DFT results

When Ge2CSi7 in Cm is calculated with GFN1-xTB (tight binding), the unit-cell volume (Z = 2) is 395.6 Å³.

When MoSi2-type Ti₂Pd in I4/mmm is calculated with DFT-r2SCAN, the conventional cell volume is 95.58 Å³ and the number of formula units Z is 2.

When CdAlSbS in R3m is calculated with MACE-MPA-0+D3(BJ) (machine-learned potential), the cell volume (hexagonal axes) is 320.8 Å³, the number of atoms in the cell is 12 and the volume per atom is 26.73 Å³.

When Rb₂AgRuF₆ in Fm-3m is calculated with MACE-MPA-0 (machine-learned potential), the unit cell volume (40 atoms) is 701.4 Å³.